Computed values

Crystal	Space group	System	Functional	Remark	Result	expt.
crystalline Mo3W on amorphous HfO2 with 7 O/nm² between them	-	-	r²SCAN with HSE06 band edges	a learned potential made the glass; doubtful	hole barrier height 3.586 eV	-
PtCoNi₂Al₄	#38	-	PET-OMat-S (machine-learned potential)	without LO-TO splitting	ω_max(Γ) 377 cm-1	-
VFePt₁₄	#123	-	r2SCAN	-	density of states at the Fermi energy including spin-orbit interaction 1.12 per eV per atom; cohesive energy with SOC 5.29 eV/atom	-
GdTeSe₂O	#129	sheared by +2.4% between the [100] and [001] axes	PBEsol	-	computed electronic band gap 0.00 eV	-
La₃Zr₂TaN₆	#12	-	r2SCAN	-	modulus of elasticity in shear 124 GPa; E-modulus 308 GPa; ν 0.24; density ρ 8.44 g/cm3; bulk modulus −V(∂P/∂V) 198 GPa; A^U 0.14	-
Ti₃Au₄Sn₄	#121	-	r2SCAN	-	hole effective mass m_h* in the (001) plane 0.54 m_e	-
ScZrFe₂Si₂C	#8	-	r2SCAN	-	density of states at the Fermi level 0.41 per eV per atom	-
Y4TeSe5	C2/m	-	r²SCAN+rVV10	-	maximum phonon frequency 264 cm-1; maximum ω_LO(Γ) 264 cm-1; mean vibrational frequency 132 cm-1; Θ_D from the first moment of the phonon DOS 253 K; width of the largest phonon bandgap 0 cm-1; zero-point vibrational energy 24.5 meV per atom	-
C₁₃H₁₇NO₃	#9	-	r²SCAN+rVV10	-	E(VB) − E(VB−1) 0.00 eV	-
Cs₃SbSe₄	#62	-	r²SCAN+rVV10 shifted to the HSE06 gap	-	computed absorption threshold measured from the band-gap energy 0.18 eV; E_onset (direct absorption, α = 10/μm) 2.86 eV; α_dir(589 nm) 0.00 per μm; theoretical maximum power conversion efficiency of a 0.5 μm thick solar cell from direct absorption 8.0 %	-
CaAl₄As₄S	#156	compare: mixture	BEEF-vdW	-	formation energy calculated with the BEEF-vdW functional -0.797 eV/atom; formation energy uncertainty from the BEEF-vdW ensemble 0.222 eV/atom; ensemble spread of the energy of decomposition into competing phases 8 meV per atom; fraction of the ensemble in which it is lower in energy than the mixture of competing phases 0.00 %	-
lanthanum tungsten nitride (LaWN₃)	#161	-	r2SCAN	-	main component V_zz of the EFG tensor at La 4.48 ×10²¹ V/m²; quadrupole asymmetry parameter for lanthanum 0.00; absolute value of eQV_zz/h at the lanthanum nucleus 22.3 MHz; highest zero-field quadrupole resonance frequency of the La nuclei 4.78 MHz; main component V_zz of the EFG tensor at W 15.4 ×10²¹ V/m²; quadrupole asymmetry parameter for tungsten 0.00	-
La₃Bi₅O₁₂	#217	(211) surface plane, outermost layer La₂Bi₂O, subsurface O, from the bulk band edges	HSE06	-	surface EA 1.67 eV	-
BaZn(CO₃)F₂	#176	-	HSE06 + spin-orbit coupling	-	hole effective mass along the heaviest direction 33 m_e; m_h* (DOS) 28 m_e; VB effective density of states at room temperature 3.7e+21 cm⁻³	-
K₂AgMnBr₆	#12	antiferromagnetic order between adjacent (110) planes	r2SCAN	-	net magnetization 0.00 μ_B/atom	-
HfC(100) [Fm3̄m] contact to C(100) [Fd3̄m]	-	-	r²SCAN+rVV10 with HSE06 band edges	this method failed a lab check: a barrier's change between two metals on one substrate	electron barrier height 4.16 eV; hole barrier height 1.14 eV	-
KTlZn₂Cl₈	#12	-	r²SCAN+rVV10	-	energy above the convex hull 35 meV per atom; cohesive energy 2.82 eV/atom; density ρ 3.41 g/cm3; E_form (SOC) -1.381 eV/atom	-
beta-silicon nitride	-	germanium–hydrogen complex (Ge_Si–Hᵢ)	HSE06	some electrons of Ge_Si–H_i(-3) may be the host's own	metastable trap level E_t − E_v (3-/2-) 5.26 eV; metastable trap depth E_c − E_t (3-/2-) 0.51 eV	-
rutile vanadium dioxide	#136	(110) surface plane, film 12.8 angstroms in thickness	HSE06	-	surface ionization potential (IP) 7.07 eV	-
Sr₁₄Sn₃As₁₂	#146	-	r2SCAN	-	κ_lat along the a axis at room temperature from the phonon Boltzmann equation in r2SCAN 0.89 W/m·K; phonon thermal conductivity along b at room temperature from r²SCAN Boltzmann transport calculations 0.89 W/m·K; lattice thermal conductivity κ_L in the c direction at room temperature from the phonon BTE with the r2SCAN functional 0.85 W/m·K; phonon mean free path at 50% cumulative lattice thermal conductivity at room temperature (BTE, r2SCAN) 22.8 nm; isotopically pure average lattice thermal conductivity at room temperature (r2SCAN, BTE) 0.88 W/m·K; four-phonon contribution to the total scattering rate of heat-carrying phonons at room temperature (BTE, r2SCAN) 6.6 %	-
calcium peroxide (CaO₂)	#140	-	r2SCAN	-	formation energy from the elements -2.04 eV/atom	CaO2 (CaC2 type, I4/mmm): formation enthalpy = -157.5 kcal/mol (298 K)
AmNbO4	P2/c	-	r2SCAN	-	number of electrons in occupied 2p states per O atom 4.8; VBM-referenced center of mass of the occupied O 2p partial DOS -4.09 eV	-
Ca₃AlO	#221	-	r2SCAN	-	density of states at the Fermi level 0.54 per eV per atom	-
LaTi11O20	P-1	-	r²SCAN+U	-	formation energy from the elements -3.28 eV/atom	-